First-principles data

r²SCAN run on NaCuHg₂F₈ (#65) finished: magnetic moment per formula unit = 0.00 μB
r²SCAN run on LiMnNiSi (#216) finished: magnetic moment per formula unit = 4.09 μB
r²SCAN run on LiAg₂VO₄ (#121) finished: magnetic moment per formula unit = 0.00 μB
r²SCAN run on CaV₂O₆ (#62) finished: magnetic moment per formula unit = 0.00 μB